Computed values

BaCoUS3 (Cmcm) was studied in r²SCAN, where its μ_0M equals 0.084 T.
Within r2SCAN+U, La4Co3RuO12 (P-1) is found to have a μ_0M of 0.43 T.
Within r²SCAN, Na2ZnRh2O6 (C2/m) is found to have a μ_0M of 0.18 T.
Within r²SCAN, ScZrCoZn (F-43m) is found to have a μ_0M of 0.099 T and a Fermi-level spin polarization of 4 %.
FeNi2PdPt (P21/m) was studied in r²SCAN, where its μ_0M equals 0.99 T and its Fermi-level spin polarization equals -65 %.
Within r²SCAN, CoNi8 (I4/mmm) is found to have a μ_0M of 0.92 T and a Fermi-level spin polarization of -71 %.
EuCu3Se3 (R-3) was studied in r²SCAN, where its μ_0M equals 0.51 T and its Fermi-level spin polarization equals 54 %.
CrNi5Rh2 (Pbam) was studied in r²SCAN, where its μ_0M equals 0.24 T and its Fermi-level spin polarization equals -69 %.
KMg3(CO3)4 (R32) was studied in r²SCAN, where its μ_0M equals 0.054 T and its Fermi-level spin polarization equals -100 %.
Sr2ZnReO6 (I4/m) was studied in r²SCAN, where its μ_0M equals 0.094 T and its Fermi-level spin polarization equals 100 %.
SrZrRuO6 (P-31c) was studied in r²SCAN, where its μ_0M equals 0.18 T and its Fermi-level spin polarization equals 100 %.
Within r²SCAN, Rb4LiCd3F12 (Im-3m) is found to have a μ_0M of 0.036 T and a Fermi-level spin polarization of -95 %.